At the r²SCAN level, intermetallic Ca<sub>2</sub>Cu<sub>2</sub>Zn<sub>3</sub> in C2/m shows an elastic constant (C46) of 5.3 GPa. According to r²SCAN, Be<sub>2</sub>GeN<sub>4</sub>Si in I-4 (remark: signs depend on the cell's orientation) has a second-harmonic coefficient (d14) of -2.81 pm/V and a second-harmonic coefficient (d31) of -0.34 pm/V. According to r²SCAN, La<sub>2</sub>Ge<sub>3</sub> (lanthanum germanide) in Immm has a reflectance (450 nm) of 53 %, a reflectance (550 nm) of 54 %, a reflectance (633 nm) of 56 % and a reflectance (650 nm) of 57 %. At the HSE06+SOC level, holes in Ba2TiS4 in Pnma shows a Seebeck coefficient at 600 K (doping 1e+18 per cm³) of 683 μV/K, a Seebeck coefficient at 600 K (doping 1e+19 per cm³) of 485 μV/K, a Seebeck coefficient at 600 K (doping 1e+20 per cm³) of 295 μV/K and a Seebeck coefficient at 600 K (doping 1e+21 per cm³) of 132 μV/K. At the r²SCAN level, intermetallic LaY<sub>5</sub>Al<sub>6</sub> in Immm shows a mean Bader charge (La) of 0.96 e, a mean Bader charge (Y) of 1.36 e and a mean Bader charge (Al) of -1.29 e. According to r²SCAN+rVV10, AgK<sub>2</sub>S<sub>4</sub>Sb in Pnn2 has a formation energy of -0.78 eV per atom. According to r²SCAN, AcGaOS<sub>2</sub> in Pbcm has a calculated least direct gap of 3.00 eV and a calculated band gap with spin-orbit coupling of 2.98 eV. According to r²SCAN+rVV10, AgH<sub>5</sub>O<sub>9</sub>S<sub>2</sub> in P2<sub>1</sub>/c has a nearest neighbours (H–O) of 1.00 Å, a nearest neighbours (S–O) of 1.44 Å and a nearest neighbours (Ag–O) of 2.44 Å. At the r²SCAN level, Y<sub>2</sub>Rh<sub>5</sub>InSi<sub>2</sub> (yttrium rhodium indium silicide) in P4/mbm shows a field gradient Vzz (Si) of -1.72 ×10²¹ V/m² and a field gradient's asymmetry (Si) of 0.54. At the r²SCAN level, CdPa<sub>4</sub>O<sub>10</sub> (cadmium protactinium oxide) in I4/m shows a states at the Fermi level of 0.36 per eV per atom. According to r²SCAN, intermetallic NiPtCuAl in F-43m has an electrons per atom (filled shells, Ni 3d) of 9.0, a band centre from the Fermi level (filled shells, Ni 3d) of -1.81 eV, an electrons per atom (filled shells, Pt 5d) of 9.1, a band centre from the Fermi level (filled shells, Pt 5d) of -4.26 eV, an electrons per atom (filled shells, Cu 3d) of 9.7 and a band centre from the Fermi level (filled shells, Cu 3d) of -2.91 eV. At the r²SCAN+rVV10 level, HNbTe<sub>2</sub> in R3m shows a bulk over shear modulus of 1.50, a longitudinal sound speed of 3.39 km/s, a transverse sound speed of 2.02 km/s, a mean sound speed of 2.23 km/s, a Debye temperature of 242 K and a minimum lattice thermal conductivity of 0.55 W/(m K). At the r²SCAN level, intermetallic LiPd<sub>3</sub>Ga in Cmcm shows a formation energy of -0.61 eV per atom. At the r²SCAN+D3(BJ) level, V2Pt2S6TeSe in P1 shows a volume of 19.7 Å³ per atom. At the LDA (VWN) level, ordered Mg<sub>0.5</sub>Zn<sub>0.5</sub>Te in P-31m shows a density of states within about 0.4 eV of the Fermi level of 0.284 states/eV per atom. According to r²SCAN, Pd<sub>8</sub>GaSb<sub>2</sub> (palladium gallium antimonide) in C2/m has a reflectance (450 nm) of 50 %, a reflectance (550 nm) of 57 %, a reflectance (633 nm) of 60 % and a reflectance (650 nm) of 60 %.